DFT results

## ZrNb2C2 in C2/c
PBEsol results
total magnetic moment per atom: 0.00 μ_B/atom

## Li3BS3 in Pnma, P on S's site, site 4c at 0.3 0.25 0.16
r2SCAN with HSE06 band edges results
emission FWHM at room temperature for hole capture in charge state -1: 0.52 eV

## ZrTaAg in P4/nmm
r2SCAN results
density of states at the Fermi level: 0.86 per eV per atom

## Li2MgMn3GeAs2 in Cmme, no. 67
r2SCAN results
cell volume per atom: 17.4 Å³/atom

## Mn4Rh3Pt in I4/mmm, (110) surface
r2SCAN results
surface energy: 2.14 J m-2

## spinel CdIn2O4 in Fd-3m, -2.4% biaxial strain in the (111) plane
MACE-MPA-0 (machine-learned potential) results
lowest zone-center optical phonon frequency (negative if imaginary): 69.87 cm-1

## TlNbOBr4 in C2, no. 5
r2SCAN+rVV10 and r2SCAN results
remark: signs depend on the cell's orientation
piezoelectric polarisation per unit strain, e34: 0.15 C/m2
piezoelectric polarisation per unit strain, e36: -0.03 C/m2

## ScCoSn4 in I4/mcm, no. 140
r2SCAN results
Sc 3d projected DOS at the Fermi level (states/eV per Sc atom): 0.61
Co 3d projected DOS at the Fermi level (states/eV per Co atom): 0.76
Sn 5s projected DOS at the Fermi level (states/eV per Sn atom): 0.049
Sn 5p projected DOS at the Fermi level (states/eV per Sn atom): 0.20

## P_Si at the TiN(111)/Si(111) interface, 0.65·10¹⁴ at./cm²
r2SCAN results
remark: the reference site may not be converged; an idealized interface; this method failed its lab check
E_seg (from bulk Si): -0.89 eV

## Sr2Au3Ge in R-3m, no. 166
r2SCAN results
lowest zone-center optical phonon frequency (negative if imaginary): 36.84 cm-1

## LaCuHf2N4 in Cmcm, at 600 K
r2SCAN results
a-axis κ_ph within one 100 nm crystallite: 3.3 W/(m·K)
lattice thermal conductivity along the b axis within a single 100 nm grain: 2.0 W/(m·K)
c-axis κ_ph within one 100 nm crystallite: 1.5 W/(m·K)

## 4H-SiC, Au interstitial migration, +1 charge state
HSE06 results
E_m in the (0 0 1) plane: 0.86 eV

## ScNbCu in P4/nmm, no. 129
r2SCAN results
average Sc Bader charge: 1.40 e
average Nb Bader charge: -0.51 e
average Cu Bader charge: -0.89 e

## Nb2Ga3Ge in C2/m, no. 12
r2SCAN results
germanium electric field gradient (V_zz): 7.96 ×10²¹ V/m²
η_Q(Ge): 0.07
Ge quadrupolar coupling constant C_Q (absolute value): 37.7 MHz
highest zero-field quadrupole resonance frequency of the Ge nuclei: 6.28 MHz

## CaYIr2Al in Imm2, 193Ir Mössbauer spectrum
r2SCAN results
Ir isomer shift δ (vs. Ir metal): 1.42 mm/s

## SrEuZnN2 in I4mm, no. 107
r2SCAN results
Eu atomic magnetic moment μ(Eu): 6.49 Bohr magnetons

## MgPtAu2O4 in P2/m, no. 10
r2SCAN with spin–orbit coupling results
remark: The undoped crystal's own electrons and holes change the coefficient by 10 μV/K or more up to 10¹⁹ per cm³ at 300 K, up to 10¹⁹ at 600 K and up to 10²⁰ at 900 K, and the second set's often at heavier doping and lower temperature too. Those values hang on the gap, and on giving electrons and holes the same relaxation time. r2SCAN usually makes a gap too narrow. HSE06 gives these bands a gap of 0.75 eV
largest principal value of the undoped σ/τ tensor at room temperature: 0.48 ×10¹⁸ per Ω m s
largest principal value of the undoped σ/τ tensor at 600 K: 3.5 ×10¹⁸ per Ω m s
largest principal value of the undoped σ/τ tensor at 900 K: 8.6 ×10¹⁸ per Ω m s
second-highest principal conductivity over scattering time at room temperature without doping: 0.22 ×10¹⁸ per Ω m s
second-highest principal conductivity over scattering time at 600 K without doping: 1.5 ×10¹⁸ per Ω m s
second-highest principal conductivity over scattering time at 900 K without doping: 3.5 ×10¹⁸ per Ω m s

## Zn2Si2SbAs3 in C2, no. 5
r2SCAN+rVV10 results
B_0: 73 GPa

## Er(HSO4)3-II
r2SCAN results
per-atom electron population of the occupied Er(5d) states: 1.2
occupied Er 5d band center relative to the valence band maximum: -4.58 eV
per-atom electron population of the occupied H(1s) states: 0.4
occupied H 1s band center relative to the valence band maximum: -8.22 eV
per-atom electron population of the occupied S(3p) states: 1.3
occupied S 3p band center relative to the valence band maximum: -6.23 eV

## Ba3CaSb2O9 (010) in C2/c, no. 15, Ba2O2 (out of Ba2Sb2O2) termination above 2 O, 2 Sb (out of Ba2Sb2O2) and 4 O
r2SCAN results
E − E_VBM of occupied surface states: 0.58 eV
E_CBM − E_SS (lowest unoccupied surface state): 0.48 eV
average surface stress (f_xx + f_yy)/2 (positive in tension): 0.9 N/m

## WMo3 (100) in Fm-3m, no. 225, WMo termination above 2 Mo
r2SCAN results
electron work function: 3.92 eV

## Hf6FeCo5 in Immm, no. 71
r2SCAN results
total magnetic moment per atom: 0.42 μ_B/atom

## Zn2GeSiN4 in I-42m, no. 121, electron transport
r2SCAN with spin–orbit coupling results
S (900 K, doping 1e+18 cm⁻³): -470 uV/K
S (900 K, doping 1e+19 cm⁻³): -275 uV/K
S (900 K, doping 1e+20 cm⁻³): -110 uV/K

## Ta2Nb8O7 in P4/mmm, no. 123
r2SCAN results
mass per unit volume: 8.92 g/cm3
ΔE vs. competing phases: 34 meV per atom
E_coh: 6.93 eV/atom
DOS at the Fermi level: 0.40 per eV per atom

## MgZr3Ni8 in R3m, no. 160
r2SCAN results
E_form: -0.40 eV/atom

## Zn0.8125Cd0.0625Mg0.125Te/GaSb on GaSb(110)
HSE06 with spin–orbit coupling results
band offset VBM(first layer) − VBM(second layer): -0.835 eV
theoretical bandgap of the first layer: 1.970 eV
theoretical bandgap of the second layer: 0.593 eV

## ZrAuAl2 in P4/mmm, no. 123
PBEsol results
lowest zone-center optical phonon frequency (negative if imaginary): 88.30 cm-1

## Hf2IrCu in Fm-3m, no. 225
r2SCAN results
cell volume per atom: 17.1 Å³/atom

## BiSb2 in C2/m, no. 12
r2SCAN+rVV10 results
bismuth electric field gradient (V_zz): 9.94 ×10²¹ V/m²
η_Q(Bi): 0.63
Bi quadrupolar coupling constant C_Q (absolute value): 101 MHz
highest zero-field quadrupole resonance frequency of the Bi nuclei: 16.3 MHz

## BaCu2As2 in I4/mmm, no. 139
r2SCAN results
stiffness matrix element C11: 128 GPa
stiffness matrix element C13: 52.4 GPa
stiffness matrix element C33: 63.6 GPa
stiffness matrix element C44: 38.8 GPa
stiffness matrix element C66: 26.2 GPa

## YSc3S4 in Pm-3m, no. 221
PBEsol results
mass per unit volume: 4.050 g/cm3
average nearest-neighbor distance: 2.623 Å
lattice constant a: 5.246 Å
avg. distance from Y to its 6 NNs: 2.623 Å
avg. distance from Sc to its 6 NNs: 2.623 Å

## kesterite Ag2ZnGeS4 in I-4, Sb on Ge's site, in the growth that favours it most
r2SCAN with HSE06 band edges results
ΔE_f(q = +1) with the Fermi energy at the VBM: -0.24 eV
ΔE_f(q = 0) with the Fermi energy at the VBM: 1.00 eV
ΔE_f(q = -1) with the Fermi energy at the VBM: 2.56 eV